formula & symmetry & method & shear modulus G [GPa] & tensile modulus [GPa] & Poisson coefficient & crystallographic density D$_x$ [g cm⁻³] & modulus of hydrostatic compression [GPa] & universal anisotropy index A^U \\
\hline
Na$_2$C$_3$O$_2$ & C2/c & DFT-r2SCAN & 16.7 & 43.6 & 0.31 & 2.03 & 34.8 & 1.2 \\